compound  symmetry  theory  index of refraction at 589 nm (excitons included)
GaInMg4P2N8  Pm  HSE06+BSE  2.243
SrBaF2Br2  P4mm  HSE06+BSE  1.938
IrCaNaH6  P42/mmc  HSE06+BSE  2.150